Computed values

r²SCAN+rVV10 gives beta-InSe (space group P63/mmc) an rms atomic displacement of indium per Cartesian direction at 298 K of 0.125 Å and an rms atomic displacement of selenium per Cartesian direction at 298 K of 0.120 Å.
r²SCAN+rVV10 gives CdIn2Se4 (space group I-42m) an rms atomic displacement of cadmium per Cartesian direction at 298 K of 0.137 Å, an rms atomic displacement of indium per Cartesian direction at 298 K of 0.119 Å and an rms atomic displacement of selenium per Cartesian direction at 298 K of 0.118 Å.
DFT-r2SCAN predicts that Ta5Ga3 (space group I4/mcm) has an rms atomic displacement of tantalum per Cartesian direction at 298 K of 0.062 Å and an rms atomic displacement of gallium per Cartesian direction at 298 K of 0.068 Å.
r²SCAN+rVV10 gives Ga<sub>2</sub>MgS<sub>2</sub>Se<sub>2</sub> (space group R-3m) an rms atomic displacement of magnesium per Cartesian direction at 298 K of 0.113 Å, an rms atomic displacement of gallium per Cartesian direction at 298 K of 0.099 Å, an rms atomic displacement of selenium per Cartesian direction at 298 K of 0.096 Å and an rms atomic displacement of sulfur per Cartesian direction at 298 K of 0.102 Å.